Computed values

r2SCAN run on Cs3Bi7Se12 (space group Cm) finished: r2SCAN gap without the coupling = 0.94 eV
r2SCAN run on CsNbF6 (space group R-3, #148) finished: r2SCAN gap without the coupling = 6.21 eV
r2SCAN run on Na2BaPbBr6 (space group R3, #146) finished: r2SCAN gap without the coupling = 4.20 eV
r2SCAN run on Ti(TeO3)2 (space group P2_1/c, #14) finished: r2SCAN gap without the coupling = 2.99 eV
r2SCAN run on Ta2O5 (space group Pbam, #55) finished: r2SCAN gap without the coupling = 3.56 eV [expt.: Ta2O5 (phase not stated): band gap = 3.9 eV]
r2SCAN run on In3GaSb4 (space group I-42m) finished: r2SCAN gap without the coupling = 0.17 eV
r2SCAN run on antifluorite (NH4)2TeBr6 finished: r2SCAN gap without the coupling = 1.96 eV
r2SCAN run on FrRb3I4 (space group Cmmm, #65) finished: r2SCAN gap without the coupling = 4.37 eV
r2SCAN run on C19H14N2 (space group P-1, #2) finished: r2SCAN gap without the coupling = 2.77 eV
r2SCAN run on KAc2(IO6)(O2) (space group P2/m) finished: r2SCAN gap without the coupling = 2.62 eV
r2SCAN run on C3H4CuN3S (space group P2_1/c, #14) finished: r2SCAN gap without the coupling = 2.57 eV
r2SCAN run on BaPaZnP3 (space group P2_1/m, #11) finished: r2SCAN gap without the coupling = 1.03 eV
r2SCAN run on C15H22O2 (space group P2_1, #4) finished: r2SCAN gap without the coupling = 3.01 eV
r2SCAN run on AcHAt2 (space group R3m) finished: r2SCAN gap without the coupling = 3.57 eV
r2SCAN run on lanarkite (Pb2O(SO4)) finished: r2SCAN gap without the coupling = 3.61 eV
r2SCAN run on PbBAsS4 (space group P21) finished: r2SCAN gap without the coupling = 2.19 eV